According to MS2, tolbachite (CuCl₂) has a ΔE_f of -0.63 eV/atom. In experiments on it, the formation enthalpy is -0.7604 eV/atom (298 K).
According to r2SCAN, La₆Mg₂₃Sb (Fm3̄m, No. 225) has a ΔE_f of -0.22 eV/atom.
At the r2SCAN level, SrAu₃In₃ (Pmmn, No. 59) shows a ΔE_f of -0.56 eV/atom.
According to r2SCAN+U, melilite-type Sr₂MnGe₂O₇ has a ΔE_f of -2.51 eV/atom.
At the PBEsol level, Fe₃Se₄ (P6₃/m, No. 176) shows a ΔE_f of -0.23 eV/atom. Experimentally, Fe3Se4 (C2/m) has a formation enthalpy of -212.2 kJ/mol.
At the r2SCAN+rVV10 level, Ba6Sb3O2 (I4/mmm) shows a ΔE_f of -1.84 eV/atom.
According to r2SCAN, ZrIrCuZn (I4̄m2, No. 119) has a ΔE_f of -0.44 eV/atom.
At the r2SCAN+rVV10 level, BaCdS₂ (Pnma, No. 62) shows a ΔE_f of -1.63 eV/atom.
At the r2SCAN level, wurtzite-stannite Cu2CdGeS4 (Pmn21) shows a ΔE_f of -0.53 eV/atom.
According to r2SCAN+rVV10, ordered Mg₂.₇₅Hg₀.₂₅As₂ (C2, No. 5) has a ΔE_f of -0.69 eV/atom.
At the HSE06 level, Ti₈Ge₁₆O₄₇Se (P1, No. 1) shows a ΔE_f of -2.12 eV/atom.
At the r2SCAN+SOC level, Zr₂AgCd (P4/mmm, No. 123) shows a ΔE_f of -0.06 eV/atom.